First-principles data

K4Si23 clathrate by r2SCANh → E_f -0.01 eV atom⁻¹
Pt3Ag2 in P-3m1, #164 by MS0 → E_f 0.02 eV atom⁻¹
CaInO2Cl in C2/m, #12 by r2SCAN → E_f -2.38 eV atom⁻¹
TiTaRu2Al4 in P4mm, #99 by AM05 (remark: doubtful: it includes the strain energy of another functional's geometry) → E_f -0.33 eV atom⁻¹
Pd5Sn in Cmme, #67 by r2SCAN → E_f -0.35 eV atom⁻¹
MgInSi in Cmcm, #63 by r2SCAN → E_f -0.04 eV atom⁻¹
NiNbO4 in I41md by r2SCAN+U → E_f -2.09 eV atom⁻¹
PbNi2O3 in P4/nmm, #129 by r2SCAN+U → E_f -1.20 eV atom⁻¹